First-principles data

Crystal, Symmetry, expt., Theory, Remark, Result
Hf2TaRu, P4/mmm, -, SevenNet-l3i5 (machine-learned potential), -, shear modulus (VRH average) 14.90 GPa; Young's modulus (Voigt–Reuss–Hill average) 43.23 GPa; C11 207.4 GPa; C12 132.9 GPa; C13 134.2 GPa; C33 139.2 GPa
Mg3SSe2, Immm, -, DFT-PBEsol, -, ΔHf -1.33 eV per atom
trigonal AgScSe2 (silver scandium selenide), "P-3m1, trigonal", "AgScSe2 (orthorhombic, AgErSe2 type, P212121): density 5.33 g/cm³ (X-ray density)", r2SCANh, -, "calculated smallest direct band-gap energy Eg,dir 2.17 eV; calculated energy gap including spin-orbit interaction 1.44 eV; density ρ 5.91 g/cm^3; ΔE vs. competing phases -6 meV per atom"
monoclinic Li6H2ClF3, "Cm, monoclinic", -, SevenNet-0 (machine-learned potential), doubtful: it relaxed to a cell whose proportions differ from the given one's by over 8%, volume per atom 10.3 Å³ per atom